Calculated properties

Q: What does RPBE give for the (010) surface of AgSn2As3 in Cc?
A: The surface energy is 0.34 J/m2.

Q: What does r²SCAN give for the niobium oxide Nb$_2$O$_5$ in Pbam, no. 55?
A: The hole mass (harmonic mean over directions) is 4.336 m_e.

Task: estimate the r²SCAN result for the terbium copper tin sulfide Tb$_3$CuSnS$_7$ in P6$_3$, no. 173.
Answer: formation energy -1.68 eV/atom

Q: What does r²SCAN give for the lead indium fluoride PbInF$_4$ in P$\bar{1}$, no. 2?
A: The electrons per atom (filled shells, Pb 6s) is 1.9, the band centre from the valence band top (filled shells, Pb 6s) is -5.96 eV, the electrons per atom (filled shells, Pb 6p) is 0.7, the band centre from the valence band top (filled shells, Pb 6p) is -4.51 eV, the electrons per atom (filled shells, In 5s) is 1.1 and the band centre from the valence band top (filled shells, In 5s) is -2.03 eV.

Q: What does r²SCAN+rVV10 give for C$_8$H$_6$Cl$_2$HgN$_4$ in P2/c, no. 13?
A: The volume is 11.6 Å³/atom.

Task: estimate the r²SCAN result for ordered LiBr$_{0.5}$Cl$_{0.5}$ in P3m1, no. 156.
Answer: field gradient Vzz (Br) 2.06 ×10²¹ V/m², field gradient's asymmetry (Br) 0.00, quadrupole coupling size (Br) 15.4 MHz, highest NQR line (Br) 7.70 MHz, field gradient Vzz (Cl) -1.01 ×10²¹ V/m² and field gradient's asymmetry (Cl) 0.00

Task: estimate the r²SCAN+rVV10 result for amorphous Ge$_{44}$Te$_{32}$Se$_{24}$ (remark: a learned potential made the glass).
Answer: mean Born charge (Ge) 2.33 e, mean Born charge (Se) -2.07 e and mean Born charge (Te) -1.68 e

Q: What does r²SCAN+U shifted to the HSE06 gap give for the calcium magnesium nickel oxide CaMg$_{14}$NiO$_{16}$ in Pmmm, no. 47?
A: The onset of direct absorption at 1 per μm is 5.39 eV, the calculated onset above band gap is 0.00 eV, the direct absorption at 589 nm is 0.00 per μm and the efficiency of an ideal solar cell 0.5 μm thick by direct absorption is 0.0 %.

Task: estimate the r²SCAN result for the Cu-Sn compound CuSn$_4$ in I4/mmm, no. 139.
Answer: electrons per atom (filled shells, Cu 3d) 9.7, band centre from the Fermi level (filled shells, Cu 3d) -3.70 eV, electrons per atom (filled shells, Sn 5s) 1.6, band centre from the Fermi level (filled shells, Sn 5s) -7.14 eV, electrons per atom (filled shells, Sn 5p) 2.5 and band centre from the Fermi level (filled shells, Sn 5p) -3.37 eV

Q: What does r²SCAN give for the calcium scandium sulfide Ca$_2$ScS$_3$ in P$\bar{3}$m1, no. 164?
A: The mean Bader basin volume (Ca) is 12.9 Å³, the mean Bader basin volume (Sc) is 11.3 Å³ and the mean Bader basin volume (S) is 29.4 Å³.

Q: What does r²SCAN give for ordered In$_{0.75}$Ga$_{0.25}$As in P$\bar{4}$m2, no. 115?
A: The volume is 27.0 Å³/atom.

Task: estimate the r²SCAN result for high-temperature La$_2$WO$_6$.
Answer: calculated non-polar reference's band gap 3.23 eV